Computed values

Co2TaGa (Fm-3m), transition: Curie
functional: PBE force theorem, mean field
TC (MFA, magnetic force theorem): 485 K

TiFe3Co4 (Im-3m), transition: Curie
functional: PBE force theorem, mean field
TC (MFA, magnetic force theorem): 1704 K